Calculated properties

| compound | symmetry | functional | energy above the hull (EAH) [meV atom⁻¹] | crystal binding energy relative to isolated atoms [eV/atom] | DOS at the Fermi level [per eV per atom] | bare linear specific-heat coefficient γb [mJ/(mol K²)] | ρ [g cm⁻³] | ΔEf with SOC [eV/atom] |
|---|---|---|---|---|---|---|---|---|
| AgAu6 | R-3 | r²SCAN | 30 | 3.35 | 0.27 | 4.41 | 17.39 | -0.004 |